Compound & Symmetry & Theory & Cell volume V [Å³] & Number of formula units Z & Volume per atom [Å³] \\
\hline
Rb2CdZnSb2 & P-6m2 & DFT-LDA & 196.3 & 1 & 32.71 \\